compound & method & shortest distance across the interface [Å] & interface dipole [eV] \\
\hline
Fm-3m Pd(111) on Cmc21 K2Se3(110), fit 2 & r²SCAN+rVV10 & 2.36 & 1.05 \\
tetragonal PbTiO3(100) covered by fcc Ag(110), lattice match 2 & r²SCAN+rVV10 & 2.33 & 0.523 \\